Computed values

At the r²SCAN+rVV10 level, Cd(BF4)Br (C2/m) shows a closest B–F contact distance of 1.39 Å, a closest Cd–F contact distance of 2.19 Å and a closest Cd–Br contact distance of 2.56 Å.

According to r2SCAN, Ag2F3 (P4mm) has a closest Ag–F contact distance of 2.09 Å.

At the r²SCAN+U level, Li6CoCl8 Suzuki phase shows a closest Co–Cl contact distance of 2.46 Å and a closest Li–Cl contact distance of 2.56 Å.

At the r2SCAN level, Zr3MnRh2 (Cmmm) shows a closest Zr–Mn contact distance of 2.75 Å and a closest Zr–Rh contact distance of 2.83 Å.

At the r²SCAN+U level, BeFeF5 (Pnma) shows a closest Be–F contact distance of 1.55 Å and a closest Fe–F contact distance of 1.92 Å.

According to r²SCAN+U, Tl2UBr4F2 (C2/m) has a closest U–F contact distance of 2.06 Å, a closest U–Br contact distance of 2.86 Å and a closest Tl–F contact distance of 3.29 Å.

At the r2SCAN level, Cs2AcNp3O12 (C2/m) shows a closest Np–O contact distance of 1.86 Å, a closest Ac–O contact distance of 2.46 Å and a closest Cs–O contact distance of 3.17 Å.

At the r²SCAN+rVV10 level, ordered RbHg0.5Cd0.5Br3 (C2/m) shows a closest Hg–Br contact distance of 2.62 Å, a closest Cd–Br contact distance of 2.70 Å and a closest Rb–Br contact distance of 3.47 Å.

At the r²SCAN+U level, Gd2Ni2O5 (P4/mmm) shows a closest Ni–O contact distance of 1.90 Å and a closest Gd–O contact distance of 2.44 Å.

At the r2SCAN level, TaNiPt6 (Fmmm) shows a shortest Pt–Pt bond length of 2.70 Å, a closest Ni–Pt contact distance of 2.74 Å and a closest Ta–Pt contact distance of 2.74 Å.

At the r²SCAN+rVV10 level, NaTl2US4 (P2/m) shows a closest U–S contact distance of 2.53 Å, a closest Na–S contact distance of 2.80 Å and a closest Tl–S contact distance of 3.10 Å.

At the r²SCAN+U level, Mn7SbO8(AsO4) (Imma) shows a closest As–O contact distance of 1.70 Å, a closest Sb–O contact distance of 1.99 Å and a closest Mn–O contact distance of 2.03 Å.

At the r2SCAN level, ordered Mg0.5Zn1.5RhSi (P3m1) shows a closest Rh–Si contact distance of 2.34 Å, a shortest Zn–Zn bond length of 2.64 Å, a closest Zn–Si contact distance of 2.69 Å and a closest Mg–Zn contact distance of 2.71 Å.

According to r2SCAN, ZrFeAl (Amm2) has a shortest Fe–Fe bond length of 2.48 Å, a closest Fe–Al contact distance of 2.51 Å, a closest Zr–Al contact distance of 2.94 Å and a closest Zr–Fe contact distance of 2.95 Å.

At the r²SCAN+rVV10 level, KAgSbBr5 (C2/c) shows a closest Ag–Br contact distance of 2.66 Å, a closest Sb–Br contact distance of 2.79 Å and a closest K–Br contact distance of 3.21 Å.

According to r²SCAN+rVV10, NiPtTe2 (P3m1) has a closest Ni–Te contact distance of 2.47 Å and a closest Pt–Te contact distance of 2.61 Å.

According to r²SCAN+rVV10, RbPbSb (P6_3mc) has a closest Pb–Sb contact distance of 3.00 Å and a closest Rb–Sb contact distance of 3.59 Å.

At the r2SCAN level, RbSn (I41/acd) shows a shortest Sn–Sn bond length of 2.96 Å and a closest Rb–Sn contact distance of 3.86 Å.

According to r²SCAN+rVV10, Ce5AmP6 (C2/m) has a closest Ce–P contact distance of 2.93 Å and a closest Am–P contact distance of 2.94 Å.

According to r2SCAN, YScNi2Si4 (Amm2) has a closest Ni–Si contact distance of 2.18 Å, a closest Sc–Si contact distance of 2.93 Å and a closest Y–Si contact distance of 2.96 Å.

At the r2SCAN level, Hf2GaAs3 (P-4m2) shows a closest Ga–As contact distance of 2.60 Å and a closest Hf–As contact distance of 2.75 Å.

At the r2SCAN level, LuInO3 (Pnma) shows a closest In–O contact distance of 2.12 Å and a closest Lu–O contact distance of 2.17 Å.

According to r²SCAN+U, Mn3Fe(PO4)4 (Cm) has a closest P–O contact distance of 1.51 Å, a closest Mn–O contact distance of 1.86 Å and a closest Fe–O contact distance of 1.92 Å.

At the r2SCAN level, La3Co4Zn2 (C2/m) shows a shortest Co–Co bond length of 2.38 Å, a closest Co–Zn contact distance of 2.44 Å and a closest La–Co contact distance of 2.70 Å.

According to r²SCAN+rVV10, Tl4HgCl6 (P4/mnc) has a closest Hg–Cl contact distance of 2.42 Å and a closest Tl–Cl contact distance of 3.12 Å.

According to r2SCAN, Hf3Co5B2 (P4/mbm) has a closest Co–B contact distance of 2.11 Å, a closest Hf–B contact distance of 2.62 Å and a closest Hf–Co contact distance of 2.63 Å.

At the r2SCAN level, La9YMg2 (P4/mmm) shows a shortest La–La bond length of 3.63 Å, a closest La–Mg contact distance of 3.64 Å and a closest La–Y contact distance of 3.68 Å.

According to r2SCAN, PdPt2Al2 (P4/mbm) has a closest Pt–Al contact distance of 2.51 Å and a closest Pd–Al contact distance of 2.75 Å.

According to r2SCAN, SrEuF4 (P4/mmm) has a closest Eu–F contact distance of 2.51 Å and a closest Sr–F contact distance of 2.51 Å.

At the r²SCAN+rVV10 level, C8H10N4NiO6S2 (P-1) shows a closest Ni–O contact distance of 2.01 Å.

According to r2SCAN, Ba5Au2Ga (I4/mcm) has a shortest Au–Au bond length of 3.00 Å, a closest Ba–Au contact distance of 3.45 Å and a closest Ba–Ga contact distance of 3.70 Å.

According to r2SCAN, Ba2Zn3Sn4Ge (P-4m2) has a closest Zn–Sn contact distance of 2.69 Å, a closest Sn–Ge contact distance of 2.80 Å and a closest Ba–Zn contact distance of 3.61 Å.